## monoclinic hafnia, Sn incorporated on the Hf sublattice
DFT (r2SCAN) results
metastable (0/-1) level relative to the valence band maximum: 4.01 eV
metastable (-1/-2) level relative to the valence band maximum: 3.62 eV

## PdTe (palladium monotelluride) in R-3m, No. 166
r²SCAN+rVV10 results
Bader partial charge averaged over Pd sites: -0.18 e
Bader partial charge averaged over Te sites: 0.18 e

## Au1 Ni4 Yb1 in F-43m, No. 216
DFT (PBEsol) results
wavenumber of the lowest-lying optical phonon at the Brillouin zone centre (negative if imaginary): 104.9 1/cm

## Ag2 In1 Rh3 in P4/mmm, No. 123
SevenNet-0 (machine-learned potential) results
E$_f$: 0.1 eV atom⁻¹

## Zn2Te3O8 in C2/c, Te on Zn's site
DD-RSH-CAM results
(+2/0) level relative to the valence band maximum: 3.45 eV
(+2/0) level's depth below the conduction band minimum: 2.44 eV
(0/-2) level relative to the valence band maximum: 3.59 eV
(0/-2) level's depth below the conduction band minimum: 2.30 eV

## KNbMoO6 in P3
DFT (r2SCAN) results
distance to the convex hull: 48 meV/atom
energy of cohesion: 5.78 eV atom⁻¹
calculated density: 3.83 g/cc

## Cu1 F12 K2 Rh3 in C2/m, No. 12
DFT (r2SCAN) results
mean atomic volume: 16 Å3/atom

## Hf6 P1 Si2 in P-62m, No. 189, (10-10) slab, film 12.4 angstroms in thickness
DFT (r2SCAN) results
DOS within ~0.2 eV of E$_F$: 0.626 states/eV per atom

## Bi3 In3 Zr10 in P-62m, No. 189
r²SCAN+rVV10 results
calculated density: 8.47 g/cc
E$_{compound}$ − E$_{competing}$ phases: -19 meV/atom
energy of cohesion: 5.16 eV atom⁻¹
DOS(E$_F$): 0.52 per eV per atom

## NiRuRh2 in P4/mmm
r²SCAN + SOC results
μ$_{orb}$ of Ni (spins ∥ c): 0.070 μ_B
nickel orbital moment m$_{orb}$ for S ∥ a: 0.057 μ_B
ruthenium orbital moment m$_{orb}$ for S ∥ a: 0.002 μ_B

## Ba3 Nb2 O18 P4 in P-1, No. 2, for T = 300 K
DFT (r2SCAN) results
phonon thermal conductivity (κ$_{ph}$): 0.89 W/m-K
isotopically pure lattice thermal conductivity: 0.89 W/m-K
κ$_{lat}$ (grain size 100 nm): 0.84 W/m-K
lattice thermal diffusivity: 0.48 mm²/s
C$_V$: 1.87 MJ/(m³ K)
heat-capacity-weighted relative anharmonic linewidth (% of phonon frequency): 5.7

## In$_2$S$_3$ (indium(III) sulfide) in Cmc2$_1$, No. 36, mobile electrons
r²SCAN + SOC results
thermopower at room temperature for a doping level of 1e+18 cm⁻³: -280 uV/K
thermopower at room temperature for a doping level of 1e+19 cm⁻³: -111 uV/K
thermopower at room temperature for a doping level of 1e+20 cm⁻³: -28 uV/K

## Sb2 Sr1 Zr1 in R-3m, No. 166
r²SCAN+rVV10 results
interband contribution to ε$_2$ at 3 eV: 11
interband contribution to ε$_2$ at 5 eV: 8.0

## Cu3CoSe4 in P-43m
hybrid DFT (HSE06) results
computed VBM–CBM gap: 0.0 eV

## MgTi2O5 in C2/c
DFT (r2SCAN) results
K/G: 1.99
longitudinal elastic wave velocity (v$_l$): 8.66 km/s
transverse wave speed c$_T$: 4.75 km/s
mean acoustic wave velocity: 5.29 km/s
Debye temperature: 719 K
minimum lattice contribution to the thermal conductivity: 2.1 W/m-K

## As4 Ba2 Cd2 U1 in C2/m, No. 12
hybrid DFT (HSE06) results
computed VBM–CBM gap: 0.8 eV